Within PBEsol with the coupling to phonons, SrPd2Ge in R-3m, No. 166 is found to have a γ of 7.06 mJ/(mol K²).